Simulation summary

r2SCAN shifted to the HSE06 gap predicts that AcNaFr2F6 (space group Fm-3m) has a direct absorption onset at α = 10 μm⁻¹ of 8.99 eV, a direct absorption coefficient at 589 nm of 0.00 per μm and a photovoltaic efficiency limit of a 0.5 μm film from direct optical transitions of 0.0 %.

r2SCAN shifted to the HSE06 gap with spin–orbit coupling predicts that U3MgK4O12 (space group Im-3m) has a direct absorption onset at α = 10 μm⁻¹ of 4.31 eV, a direct absorption coefficient at 589 nm of 0.00 per μm and a photovoltaic efficiency limit of a 0.5 μm film from direct optical transitions of 0.8 %.